{"formula": "NiPtGeSi", "sg": "P4mm", "xc": "DFT (PBE)", "conventional cell volume [Å³]": 56.77, "number of atoms in the cell": 4}
{"formula": "MoTi5", "sg": "Cmmm", "xc": "DFT (PBEsol)", "cell volume (12 atoms) [Å³]": 196.0}
{"formula": "Bi3RhMn", "sg": "Cmmm", "xc": "r2SCAN meta-GGA", "conventional cell volume (Z = 4) [Å³]": 518.6}
{"formula": "HfGe3O8", "sg": "P2/m", "xc": "GAM", "unit cell volume [Å³]": 126.6, "number of formula units Z": 1, "volume per atom [Å³]": 10.55}